| Crystal | Space group | System | Method | Result |
|---|---|---|---|---|
| In3Ga2As5 | R3m | - | PET-OMat-S (machine-learned potential) | isotropic average of the lattice thermal conductivity tensor at 300 K 12.24 W m⁻¹ K⁻¹; in-plane (⊥ c) lattice thermal conductivity at 300 K 13.10 W m⁻¹ K⁻¹; direction-averaged lattice contribution to the thermal conductivity at 300 K with every element isotopically pure 12.30 W m⁻¹ K⁻¹ |
| CdMg₃Te₄ | P-43m, #215 | at 4 GPa | PET-OMat-S (machine-learned potential) | isotropic average of the lattice thermal conductivity tensor at 300 K 2.323 W m⁻¹ K⁻¹; direction-averaged lattice contribution to the thermal conductivity at 300 K with every element isotopically pure 2.347 W m⁻¹ K⁻¹ |